Calculated properties

r2SCAN+rVV10 run on Sb16As14Se70 glass (remark: a learned potential made the glass; its conductivities tend to be high) finished: Cahill-Pohl lower limit to the thermal conductivity at 300 K = 0.26 W/mK, Cahill–Pohl κ_min in the high-temperature limit = 0.26 W/mK, longitudinal sound speed cL = 2.19 km/s, transverse sound velocity = 1.19 km/s